According to HSE06, Mo substituting for Zn in kesterite Cu2ZnGeS4 in I-4 (1 in 4) has a calculated gap between filled and empty levels of 0.699 eV.
According to PBEsol, GaCd4P7 in P1, #1 (two widely spaced dopants) has a calculated gap between filled and empty levels of 0.000 eV.
According to HSE06, MgCu2SnSe4 in I-42m has a calculated gap between filled and empty levels of 0.973 eV.
According to SOGGA11-X, N replacing O (NO) (next to 1 Ga and 1 Si) in langasite-type Ca3Ga3Si2TaO14 (1/28 substitution) has a calculated gap between filled and empty levels of 5.183 eV, a net spin moment of the cell of 1 μB and a largest spin moment on one atom of 0.575 μB.
At the HISS level, W replacing Nb (WNb) in Nb2Cu3O8 in P-1, #2 (1/4 substitution) (remark: not the ground state) shows a calculated gap between filled and empty levels of 0.000 eV, a net spin moment of the cell of 5 μB and a largest spin moment on one atom of 0.789 μB.
According to PBEsol, a neutral Ta-on-Al antisite defect (TaAl) in AlFe2Ta in P4/mmm, #123 (calculated in a cell of 32 atoms) has a calculated gap between filled and empty levels of 0.000 eV.
According to HSEsol, Sc replacing W (ScW) in a sheet of WSe2 (doped with 14.3% scandium) has a calculated gap between filled and empty levels of 0.000 eV.
At the HSE06 level, a neutral As vacancy (VAs) (7-fold site) in Ni2Pd2TiZrHfAs4 in Pm, #6 (calculated in a cell of 44 atoms) shows a calculated gap between filled and empty levels of 0.000 eV.
According to rVV10, Re replacing Mo (ReMo) (site 1 of 3) in ordered W0.25Mo0.75S1.5Te0.5 in P3m1, #156 (1/9 substitution) has a calculated gap between filled and empty levels of 0.000 eV.
At the DD-RSH-CAM level, neutral interstitial Cd (Cd_{i}) in Zn3CdMg2O6 in Pm, #6 (calculated in a cell of 24 atoms) shows a calculated gap between filled and empty levels of 2.063 eV.
At the PBEsol level, Al substituting for Ga (site 2 of 2) in InGa3As2Sb2 in C2 (1 in 12) shows a calculated gap between filled and empty levels of 0.000 eV.
At the CAM-B3LYP level, Na2SVO4F3 in P-1, #2 shows a calculated gap between filled and empty levels of 6.986 eV and a largest spin moment on one atom of 1.640 μB.